Task: estimate the r2SCAN with HSE06 band edges result for the O self-interstitial (O_i) in calcite-type indium borate (growth conditions giving the lowest defect formation energy).
Answer: E_form (E_F at midgap) 3.92 eV

Q: What does r2SCAN+rVV10 with HSE06 band edges give for H at an interstitial site (H_i) in Rb2K2OI2 [No. 139] (growth conditions giving the lowest defect formation energy) (remark: further charges may be stable)?
A: The E_form (E_F at midgap) is -0.08 eV.

Task: estimate the r2SCAN with HSE06 band edges result for P on Ga's site in chalcopyrite InGaP2 [I-42d] (in the growth that favours it most).
Answer: E_form (E_F at midgap) 1.69 eV

Q: What does r2SCAN+rVV10 with HSE06 band edges give for a Cd antisite on the Ag site (Cd_Ag) in Ag2CdSiTe4 [No. 121] (growth conditions giving the lowest defect formation energy)?
A: The E_form (E_F at midgap) is 0.48 eV.

Task: estimate the r2SCAN with HSE06 band edges result for the S self-interstitial (S_i) in Dy2OS2 [No. 14] (growth conditions giving the lowest defect formation energy) (remark: further charges may be stable).
Answer: E_form (E_F at midgap) 1.46 eV

Task: estimate the r2SCAN with HSE06 band edges result for an O monovacancy (V_O) in lithium metagermanate [No. 36] (8b site (0.15, 0.18, 0.4), under growth conditions most favorable to the defect) (remark: further charges may be stable).
Answer: E_form (E_F at midgap) 0.62 eV

Q: What does r2SCAN with HSE06 band edges give for interstitial Ge in PtIn6Ge2O9 [Fm-3m] (in the growth that favours it most) (remark: further charges may be stable)?
A: The E_form (E_F at midgap) is 4.57 eV.

Q: What does r2SCAN with HSE06 band edges give for substitutional Se on the Sb site (Se_Sb) in half-Heusler HfCoSb [No. 216] (growth conditions giving the lowest defect formation energy) (remark: further charges may be stable)?
A: The E_form (E_F at midgap) is 1.09 eV.

Q: What does r2SCAN+rVV10 with HSE06 band edges give for substitutional Tm on the Cd site (Tm_Cd) in Ruddlesden-Popper rubidium tetrachlorocadmate (growth conditions giving the lowest defect formation energy) (remark: further charges may be stable)?
A: The E_form (E_F at midgap) is -0.44 eV.

Q: What does r2SCAN with HSE06 band edges give for P vacancy in SrCa4P8 [C2/m] (site 4i at 0.45 0 0.34, in the growth that favours it most)?
A: The E_form (E_F at midgap) is 1.33 eV.

Q: What does r2SCAN with HSE06 band edges give for substitutional Be on the B site (Be_B) in calcite-type scandium borate [No. 167] (growth conditions giving the lowest defect formation energy) (remark: further charges may be stable)?
A: The E_form (E_F at midgap) is 0.50 eV.

Q: What does r2SCAN+rVV10 with HSE06 band edges give for substitutional Br on the Se site (Br_Se) in Ra2SrSe3 [No. 164] (1b site (0, 0, 0.5), under growth conditions most favorable to the defect)?
A: The E_form (E_F at midgap) is -1.28 eV.